Simulation summary

Q: What does r2SCAN give for LaNi2GaSb (P4/nmm)?
A: The permittivity at 633 nm (ε1) is -0.50 and the permittivity at 633 nm (ε2) is 12.

Q: What does r2SCAN give for V12Rh3Ir (Pmmm, #47)?
A: The permittivity at 633 nm (ε1) is -12 and the permittivity at 633 nm (ε2) is 43.

Task: estimate the r2SCAN result for VNi6Pt (P-6m2, #187).
Answer: permittivity at 633 nm (ε1) -11 and permittivity at 633 nm (ε2) 30

Task: estimate the r2SCAN result for TiNb14Sn (P4/mmm, #123).
Answer: permittivity at 633 nm (ε1) -8.1 and permittivity at 633 nm (ε2) 20